DFT results

Task: estimate the DFT (r2SCAN) result for Sc₂InO (Cmcm) (remark: without scattering by electrons; metallic, and in good metals electrons carry most of the heat; the lattice part leaves out scattering by electrons, so may be too high).
Answer: κph,a (300 K, r2SCAN BTE) 12.68 W/(m K), lattice thermal conductivity along the b axis at 300 K (BTE, r2SCAN) 4.74 W/(m K), c-axis κ_lat at 300 K from first-principles Boltzmann transport (r²SCAN) 13.80 W/(m K), isotopically pure average lattice thermal conductivity at 300 K (r2SCAN, BTE) 10.42 W/(m K) and κL along the highest-κ direction at 300 K (r2SCAN, BTE) 13.80 W/(m K)